Calculated properties

Crystal & Symmetry & Functional & Unit cell volume [Å³] & Number of atoms in the cell & Volume per atom [Å³] \\
\hline
CaVSi2O6 & C2/c, no. 15 & r2SCAN+U & 452.4 & 40 & 11.31 \\